Computed values

Ca2Rh3PtSn4 (space group P-4m2) by DFT-r2SCAN → electronic density of states at the Fermi level N(E<sub>F</sub>) 0.60 per eV per atom